Cu15Al4Si (space group P4/mmm) was studied in DFT (r2SCAN), where its ⟨q_Bader⟩(Cu) equals -0.43 e, its ⟨q_Bader⟩(Al) equals 1.61 e and its ⟨q_Bader⟩(Si) equals 0.01 e.

Within DFT (r2SCAN), orthorhombic PtNi₁₄Mo (space group No. 38) is found to have a ⟨q_Bader⟩(Mo) of 0.82 e, a ⟨q_Bader⟩(Ni) of 0.00 e and a ⟨q_Bader⟩(Pt) of -0.81 e.

Within DFT (r2SCAN), tetragonal GaAuZr₂ (space group No. 123) is found to have a ⟨q_Bader⟩(Zr) of 1.19 e, a ⟨q_Bader⟩(Au) of -1.30 e and a ⟨q_Bader⟩(Ga) of -1.07 e.

Within DFT (r2SCAN), tetragonal CuPd₆Hf (space group No. 123) is found to have a ⟨q_Bader⟩(Hf) of 1.88 e, a ⟨q_Bader⟩(Pd) of -0.36 e and a ⟨q_Bader⟩(Cu) of 0.28 e.

Within DFT (r2SCAN), orthorhombic Cu₃La₂Ge₅ (space group No. 72) is found to have a ⟨q_Bader⟩(La) of 1.54 e, a ⟨q_Bader⟩(Cu) of -0.25 e and a ⟨q_Bader⟩(Ge) of -0.47 e.

Within DFT (r2SCAN), monoclinic UCeNa₂S₄ (space group No. 10) is found to have a ⟨q_Bader⟩(Na) of 0.87 e, a ⟨q_Bader⟩(Ce) of 1.84 e, a ⟨q_Bader⟩(U) of 1.94 e and a ⟨q_Bader⟩(S) of -1.38 e.

rhombohedral Ni₁₇Sc₂ (space group No. 166) was studied in DFT (r2SCAN), where its ⟨q_Bader⟩(Sc) equals 1.70 e and its ⟨q_Bader⟩(Ni) equals -0.20 e.

Y6Mg23Pt (space group Fm-3m) was studied in DFT (r2SCAN), where its ⟨q_Bader⟩(Y) equals 1.42 e, its ⟨q_Bader⟩(Mg) equals -0.25 e and its ⟨q_Bader⟩(Pt) equals -2.82 e.